DFT results

We ran PBEsol+DMFT on CaCo<sub>2</sub>BP(1 0 0) surface (I4mm) (thickness t = 5.4 Å) and found that its electronic heat capacity coefficient is 11.815 mJ/(mol K²). When Ta<sub>5</sub>Nb<sub>2</sub> (R-3m) is calculated with PBEsol+DMFT, the electronic heat capacity coefficient is 22.603 mJ/(mol K²). We ran first-order quasi-harmonic phonons in HSE06 (with r²SCAN's k-mesh correction) on ZnAlSbTe (R3m) and found that its B<sub>Reuss</sub> at 300 K from HSE06 is 49.7 GPa, its average linear thermal expansion coefficient at 300 K (HSE06) is 6.9 ppm/°C, its HSE06 Grüneisen parameter γ at 300 K is 0.79, its constant-pressure heat capacity C<sub>p</sub> at 300 K (HSE06) is 94.0 J/(mol K), its (∂P/∂T)_V at 300 K (HSE06) is 1.04 MPa/K and its mean atomic volume at 300 K from the HSE06 hybrid functional with lattice vibrations included is 29.42 Å3/atom. We ran r²SCAN on Sc<sub>6</sub>AgAl<sub>2</sub> (P4<sub>2</sub>/mnm) and found that its ΔE<sub>hull</sub> is 72 meV atom⁻¹, its cohesive energy of the solid is 4.05 eV per atom, its DOS at the Fermi level is 0.87 per eV per atom, its unrenormalised electronic heat capacity coefficient is 18.45 mJ/(mol K²) and its crystallographic density D<sub>x</sub> is 3.69 g/cm^3. When AlB2-type scandium diboride (ScB2) is calculated with PET-OMAD-S (machine-learned potential), the lowest zone-center optical phonon frequency (negative if imaginary) is 414.2 cm^-1, the average linear thermal expansion coefficient at 300 K is 5.268 ppm/°C, the CTE perpendicular to c at 300 K is 2.436 ppm/°C, the c-axis coefficient of thermal expansion (CTE) at 300 K is 10.93 ppm/°C, the thermodynamic Grüneisen parameter γ<sub>th</sub> at 300 K is 1.003 and the C<sub>p</sub> at 300 K is 49.35 J/(mol K). In experiments on it, the linear thermal expansion coefficient is 7.1 10⁻⁶/K (293 to 873 K, average over directions) and the linear thermal expansion coefficient is 7.6 10⁻⁶/K (AlB2 type, along c, 293 to 873 K, X-ray diffraction). When Ti<sub>2</sub>NbSi (P4<sub>2</sub>/n) (double counting: fixed, bands: r2scan, kelvin: 600) is calculated with r²SCAN+DMFT at 600 K with a fixed double counting, the DMFT magnetic-ion character of the band-edge states (lesser of the two edge values, 0 if there is no gap or a broad band defines it) is 0.00 % and the electronic heat capacity coefficient by DMFT is 8.44 mJ/(mol K²). When CePd3Ga8 (R-3m, #166) is calculated with r²SCAN, the ΔE<sub>hull</sub> is 8 meV atom⁻¹, the cohesive energy of the solid is 3.83 eV per atom, the DOS at the Fermi level is 0.25 per eV per atom, the unrenormalised electronic heat capacity coefficient is 7.2 mJ/(mol K²) and the crystallographic density D<sub>x</sub> is 8.35 g/cm^3. We ran r²SCAN on CaMgCu<sub>2</sub>Si<sub>2</sub> (P-3m1) and found that its ΔE<sub>hull</sub> is 85 meV atom⁻¹, its cohesive energy of the solid is 3.81 eV per atom, its DOS at the Fermi level is 0.32 per eV per atom, its unrenormalised electronic heat capacity coefficient is 4.56 mJ/(mol K²) and its crystallographic density D<sub>x</sub> is 4.03 g/cm^3. We ran r²SCAN+U on Bi2FePd3O8 (P-1) and found that its ΔE<sub>hull</sub> is 0.0 meV atom⁻¹, its DOS at the Fermi level is 0.22 per eV per atom, its unrenormalised electronic heat capacity coefficient is 7.1 mJ/(mol K²), its crystallographic density D<sub>x</sub> is 8.64 g/cm^3 and its ΔE<sub>f</sub> with SOC is -1.057 eV per atom. When Fe<sub>15</sub>Ni (Pm-3m) is calculated with r²SCAN, the ΔE<sub>hull</sub> is 0.0 meV atom⁻¹, the cohesive energy of the solid is 4.69 eV per atom, the DOS at the Fermi level is 0.60 per eV per atom, the unrenormalised electronic heat capacity coefficient is 22.6 mJ/(mol K²) and the crystallographic density D<sub>x</sub> is 8.00 g/cm^3. We ran r²SCAN on Ba2LaAg5S6 (C2/m) and found that its phonon entropy at 50 K is 99 J/(mol K), its phonon entropy at 100 K is 239 J/(mol K), its phonon entropy at 200 K is 438 J/(mol K), its phonon entropy at 298 K is 568 J/(mol K), its phonon entropy at 600 K is 806 J/(mol K) and its phonon entropy at 1000 K is 983 J/(mol K). We ran r²SCAN on TaMnB<sub>2</sub> (Pnma) and found that its ΔE<sub>hull</sub> is 101 meV atom⁻¹, its cohesive energy of the solid is 6.47 eV per atom, its DOS at the Fermi level is 0.36 per eV per atom, its unrenormalised electronic heat capacity coefficient is 3.36 mJ/(mol K²), its crystallographic density D<sub>x</sub> is 10.96 g/cm^3 and its ΔE<sub>f</sub> with SOC is -0.574 eV per atom. We ran r²SCAN+U on ZrMoO<sub>4</sub> (C2/m) and found that its constant-volume heat capacity (Cv, 50 K) is 13.2 J/(mol K), its constant-volume heat capacity (Cv, 100 K) is 42.6 J/(mol K), its constant-volume heat capacity (Cv, 200 K) is 89.4 J/(mol K), its constant-volume heat capacity (Cv, 298 K) is 114.0 J/(mol K), its constant-volume heat capacity (Cv, 600 K) is 138.6 J/(mol K) and its constant-volume heat capacity (Cv, 1000 K) is 145.8 J/(mol K). We ran PET-MAD, harmonic, on a structure that the potential relaxed and DFT didn't on NiAuSn<sub>2</sub>Bi<sub>4</sub> (C2/m) and found that its MLIP ratio of the top to the bottom of the first phonon gap (1 if gapless) is 1.05, its ZPE (MLIP) is 17.8 meV atom⁻¹ and its vibrational entropy at 298 K from a machine-learning potential is 390.4 J/(mol K). When Sr<sub>3</sub>PdCu<sub>3</sub> (C2/m) is calculated with r²SCAN, the ΔE<sub>hull</sub> is 51 meV atom⁻¹, the cohesive energy of the solid is 3.21 eV per atom, the DOS at the Fermi level is 0.41 per eV per atom, the unrenormalised electronic heat capacity coefficient is 6.79 mJ/(mol K²) and the crystallographic density D<sub>x</sub> is 5.16 g/cm^3. We ran r²SCAN on Au<sub>2</sub>GeBi (Pmmn) and found that its ΔE<sub>hull</sub> is 60 meV atom⁻¹, its cohesive energy of the solid is 3.20 eV per atom, its DOS at the Fermi level is 0.36 per eV per atom, its unrenormalised electronic heat capacity coefficient is 3.40 mJ/(mol K²), its crystallographic density D<sub>x</sub> is 12.45 g/cm^3 and its ΔE<sub>f</sub> with SOC is 0.063 eV per atom. We ran r²SCAN on NiPt<sub>6</sub>Sn (P4/mmm) and found that its ΔE<sub>hull</sub> is 44 meV atom⁻¹, its cohesive energy of the solid is 5.45 eV per atom, its DOS at the Fermi level is 0.86 per eV per atom, its unrenormalised electronic heat capacity coefficient is 16.32 mJ/(mol K²), its crystallographic density D<sub>x</sub> is 18.16 g/cm^3 and its ΔE<sub>f</sub> with SOC is -0.176 eV per atom. We ran r²SCAN on Co<sub>3</sub>Al<sub>2</sub>Ga (P-3m1) and found that its average linear thermal expansion coefficient at 300 K is 9.202 ppm/°C, its thermodynamic Grüneisen parameter γ<sub>th</sub> at 300 K is 1.711, its C<sub>p</sub> at 300 K is 134.46 J/(mol K) and its entropy at 298.15 K is 138.24 J/(mol K). We ran r²SCAN on dithorium trisulfide (Th2S3) (Pnma) and found that its ΔE<sub>hull</sub> is 0.0 meV atom⁻¹, its cohesive energy of the solid is 6.38 eV per atom, its DOS at the Fermi level is 0.43 per eV per atom, its unrenormalised electronic heat capacity coefficient is 5.10 mJ/(mol K²), its crystallographic density D<sub>x</sub> is 7.92 g/cm^3 and its ΔE<sub>f</sub> with SOC is -2.222 eV per atom. Experiment gives it a density of 7.87 g/cm³ (orthorhombic) and a formation enthalpy of -259 kcal/mol (298 K). We ran r²SCAN+rVV10 on MgHg4Te5 (P3m1) and found that its ΔE<sub>hull</sub> is 11 meV atom⁻¹, its cohesive energy of the solid is 2.05 eV per atom, its DOS at the Fermi level is 0.004 per eV per atom, its unrenormalised electronic heat capacity coefficient is 0.09 mJ/(mol K²), its crystallographic density D<sub>x</sub> is 7.05 g/cm^3 and its ΔE<sub>f</sub> with SOC is -0.336 eV per atom. When α-cristobalite GeO2 (P41212) is calculated with r²SCAN, the constant-volume heat capacity (Cv, 50 K) is 9.9 J/(mol K), the constant-volume heat capacity (Cv, 100 K) is 23.4 J/(mol K), the constant-volume heat capacity (Cv, 200 K) is 41.1 J/(mol K), the constant-volume heat capacity (Cv, 298 K) is 52.2 J/(mol K), the constant-volume heat capacity (Cv, 600 K) is 66.6 J/(mol K) and the constant-volume heat capacity (Cv, 1000 K) is 71.7 J/(mol K). When GeO2 (phase not stated) is measured, the heat capacity is 50 J/(mol K). When Ba<sub>6</sub>AsS<sub>2</sub>Br<sub>3</sub> (C2/m) is calculated with r²SCAN+rVV10, the ΔE<sub>hull</sub> is 0.0 meV atom⁻¹, the cohesive energy of the solid is 4.36 eV per atom, the DOS at the Fermi level is 0.36 per eV per atom, the unrenormalised electronic heat capacity coefficient is 10.1 mJ/(mol K²) and the crystallographic density D<sub>x</sub> is 4.77 g/cm^3. When the (001) surface of NiAu2Zn2 (C2/m) (15.9 Å film) is calculated with PBEsol+DMFT, the electronic heat capacity coefficient is 6.515 mJ/(mol K²). We ran PBEsol+DMFT on L12 NbIr<sub>3</sub> and found that its electronic heat capacity coefficient is 3.412 mJ/(mol K²).